InAlSb2 (P3m1) by r²SCAN -> hole mass (harmonic mean over directions) 0.141 m_e
(0001) Al2CS surface (P-3m1) by r²SCAN -> surface energy 0.03 J/m2
SrAg2GaSn (I4mm) by r²SCAN -> field gradient Vzz (Sr) 1.06 ×10²¹ V/m², field gradient's asymmetry (Sr) 0.00, quadrupole coupling size (Sr) 7.80 MHz, highest NQR line (Sr) 1.30 MHz, field gradient Vzz (Ag) 1.53 ×10²¹ V/m², field gradient's asymmetry (Ag) 0.93
Na2TiCl4 (Pbam), at 300 K by r2SCAN+U -> frequency below which heat is carried (50%) 53 cm-1, frequency below which heat is carried (90%) 170 cm-1
pinchite (Hg5O4Cl2) by r2SCAN shifted to the HSE06 gap -> computed onset above band gap 0.88 eV, onset of direct absorption at 10 per μm 3.06 eV, direct absorption at 589 nm 0.43 per μm, efficiency of an ideal solar cell 0.5 μm thick by direct absorption 12.3 %
Ba4TiSb4 (P42/nmc), Te on Sb's site by r2SCAN+rVV10 with HSE06 band edges (remark: further charges may be stable) -> emission width at 300 K (hole capture at charge 0) 0.27 eV
GdYAl (Pnma) by r²SCAN -> density 5.61 g/cm³, energy above competing phases 11 meV/atom, cohesive energy 4.24 eV/atom, states at Fermi level 0.49 per eV per atom
Ni3Be2Si2 (R3m) by r²SCAN -> permittivity at 633 nm (ε1) -8.9, permittivity at 633 nm (ε2) 12
Ca(PF6)F (P-1) by r²SCAN -> elastic constant (C45) -2.6 GPa, elastic constant (C46) 4.1 GPa, elastic constant (C56) -2.2 GPa
HfCo6Zn5 (Cmmm) by r²SCAN -> field gradient Vzz (Hf) -5.28 ×10²¹ V/m², field gradient's asymmetry (Hf) 0.05, quadrupole coupling size (Hf) 430 MHz, highest NQR line (Hf) 92.2 MHz
LiNbO3-type zinc tin trioxide by TASK -> computed band gap 2.67 eV; vs experiment: band gap = 3.4 eV
NiAs-type manganese monoselenide (P6_3/mmc) by r²SCAN -> electron mass (in the ab plane) 0.65 m_e, electron mass (along c) 4.1 m_e